Computed values

When SiO₂ (P1) is calculated with HSE06, the unit cell volume is 205.6 Å³, the number of formula units Z is 4 and the volume per atom is 17.13 Å³. We ran r2SCAN on intermetallic Co₁₀Be₁₁Al₅ (P4/mmm) and found that its unit cell volume is 246.5 Å³, its number of formula units Z is 1 and its volume per atom is 9.480 Å³. When thallium tantalum selenide (Tl₃TaSe₂) (R3m) is calculated with r2SCAN+rVV10, the cell volume V (hexagonal axes, Z = 3) is 463.7 Å³. When intermetallic LuY₂Rh₃Pb₃ (Amm2) is calculated with r2SCAN, the cell volume V is 387.0 Å³ and the number of formula units Z is 2. We ran PET-OMat-S (machine-learned potential) on H₁₂CrN₄Cl₂I (C2/m) and found that its cell volume V (Z = 2) is 558.5 Å³. We ran r2SCAN on copper osmium oxide (CuOsO₄) (P2/c) and found that its unit cell volume is 125.6 Å³, its number of formula units Z is 2 and its volume per atom is 10.47 Å³. We ran r2SCAN+U on zinc fluoride (ZnF₂) (Fm-3m) and found that its cell volume V is 124.0 Å³ and its number of atoms in the cell is 12. We ran r2SCAN on La₅O₅(O₂)₃ (Cm) and found that its cell volume (Z = 2) is 506.9 Å³. When W2CSi (Pmm2) is calculated with HSE06, the cell volume is 51.87 Å³, the number of atoms in the cell is 4 and the volume per atom is 12.97 Å³. We ran PBE on yttrium scandium gallium nitride (YSc₃Ga₂N₆) (Pmm2) and found that its conventional cell volume is 139.3 Å³, its number of formula units Z is 1 and its volume per atom is 11.61 Å³. When zinc bismuth iodide (ZnBiI) (Cmcm) is calculated with rVV10, the volume of the unit cell (Z = 4) is 443.6 Å³ and the volume per atom is 36.97 Å³. We ran r2SCAN+rVV10 on Bi2BrCl7 (P1) and found that its unit cell volume is 289.7 Å³ and its number of formula units Z is 1. When cesium mercury bromide (Cs₂HgBr) (Cmcm) is calculated with r2SCAN, the unit cell volume is 814.3 Å³ and the number of atoms in the cell is 16. When K₈Zn₄Ge₄O₁₅(O₂) (P2₁) is calculated with r2SCAN, the volume of the unit cell (66 atoms) is 1003 Å³. When sodium lanthanum niobium oxide (NaLaNb₄O₁₂) (P2) is calculated with r2SCAN, the conventional cell volume is 482.0 Å³ and the number of atoms in the cell is 36. We ran PET-OMAD-S (machine-learned potential) on antifluorite Li₂Te (Fm-3m) and found that its conventional cell volume is 268.0 Å³ and its number of atoms in the cell is 12.